LiHg2I (space group Cmcm) / r2SCAN+rVV10 / real relative permittivity (n² − k²) at 633 nm: -0.43 / absorptive part ε2 of the complex permittivity for 633 nm light: 15